First-principles data

Compound	Space group	System	Functional	Remark	Result
ordered In₀.₂₅Ga₀.₂₅Al₀.₅P	#111	+2.4% strain along [001], no Poisson relaxation	HSE06 hybrid DFT	-	computed band gap 2.18 eV
Bi₂Sn₅S₈	#164	-	r2SCAN+rVV10	-	states at the Fermi level per eV per atom of its element (Bi 6s) 0.001; states at the Fermi level per eV per atom of its element (Bi 6p) 0.007; states at the Fermi level per eV per atom of its element (Sn 5s) 0.006; states at the Fermi level per eV per atom of its element (Sn 5p) 0.007; states at the Fermi level per eV per atom of its element (S 3p) 0.007
Rb₂SrThS₄	#10	substitutional La on the Sr site (LaSr)	DD-RSH-CAM	further charges may be stable	transition level above valence band (+1/0) 3.72 eV; transition level below conduction band (+1/0) 0.32 eV
C₁₂H₃₀IN₆NaO₆	#148	-	r2SCAN + spin-orbit coupling	-	valence spin splitting 0.00 meV; valence spin splitting coefficient α 0.00 eV Å; conduction spin splitting 0.00 meV; conduction spin splitting coefficient α 0.00 eV Å
FeIrPt₆	#139	+2% equibiaxial strain in (001)	rMS-RPBEl	-	net magnetic moment 0.57 μB/atom
HgMn₅Cl₁₂	#12	-	r2SCAN+U+rVV10	-	electron mass within layers 1.9 m_e; electron density of states mass 1.6 m_e; effective density of conduction states at 300 K 5.3e+19 per cm³; distance to the next conduction band of its spin 1.42 eV; distance to the conduction bottom of the other spin 0.08 eV; hole mass 3.3 m_e
YAgAu₃	#11	-	r2SCAN meta-GGA	-	states at the Fermi level per eV per atom of its element (Y 4d) 0.69; states at the Fermi level per eV per atom of its element (Ag 4d) 0.035; states at the Fermi level per eV per atom of its element (Au 5d) 0.052
HfSSe	#12	P = 6 GPa	B1WC	-	computed smallest direct gap 1.008 eV
amorphous Hf50Mg26Al24 oxynitride with 50% N	-	-	r2SCAN+rVV10	a learned potential made the glass	Cahill-Pohl minimum thermal conductivity at 300 K 1.0 W/(m K); Cahill-Pohl minimum thermal conductivity at high temperature 1.2 W/(m K); longitudinal speed of sound 5.44 km/s; transverse speed of sound 2.92 km/s
YNi₃Si	#99	-	r2SCAN meta-GGA	-	field gradient Vzz (Y) 0.94 ×10²¹ V/m²; field gradient's asymmetry (Y) 0.00; field gradient Vzz (Si) -1.13 ×10²¹ V/m²; field gradient's asymmetry (Si) 0.00
Au2GeSSe2	Imm2	-	PET-MAD-S 1.6 (machine-learned potential)	-	lowest optical phonon at the zone centre (negative if imaginary) 17.54 cm⁻¹
La₃CoAl₃Sn₂	#189	-	r2SCAN meta-GGA	-	quadrupole coupling size (Co) 41.7 MHz; highest NQR line (Co) 8.94 MHz; field gradient Vzz (Al) -2.13 ×10²¹ V/m²; field gradient's asymmetry (Al) 0.32; quadrupole coupling size (Al) 7.54 MHz; highest NQR line (Al) 2.22 MHz